HSE gives CaK₂As₂ in Immm a calculated band-gap energy of 0.59 eV.

PBE0+D3(BJ)-ATM gives a (110) film of CsCl (thickness of about 14 Å, with substitution of the outermost Cl by Br) a calculated band-gap energy of 5.80 eV.